Calculated properties

| Crystal | Symmetry | Method | Remark | Result |
|---|---|---|---|---|
| Ca1 Ga1 Li1 N2 | P2_1/c, No. 14 | r2SCAN+D4 | - | volume of the unit cell (20 atoms) 231.8 Å³; volume per atom 11.59 Å³ |
| Al3 Hf2 Pt3 Zr1 | Amm2, No. 38 | PET-MAD-S 1.6 (machine-learned potential) | doubtful: it relaxed to a cell whose proportions differ from the given one's by over 8% | volume of the unit cell 315.7 Å³; number of formula units Z 2 |
| C3 Ta1 V1 W1 | R3, No. 146 | r2SCAN+SOC | - | volume of the unit cell (hexagonal axes) 187.3 Å³; number of atoms in the cell 18 |
| F6 Ga1 In1 Mn1 | P312, No. 149 | PET-OMat-S (machine-learned potential) | - | volume of the unit cell (9 atoms) 156.0 Å³ |